Computed values

## ScGa5As (Pmm2)
DFT (r2SCAN) results
magnetic moment per formula unit: 0.00 μB

## FeAcO6I (P312, no. 149)
PBEsol+SOC results
magnetic moment per formula unit: 0.00 μB

## MoTaN (P4/nmm, no. 129)
DFT (r2SCAN) results
magnetic moment per formula unit: 0.00 μB

## NaFeAlF6 (Imma)
PBE+U results
magnetic moment per formula unit: 0.00 μB